DFT results

r²SCAN+U predicts that quadruple perovskite Al4Mn3YO12 has a highest NQR line (O) of 0.705 MHz.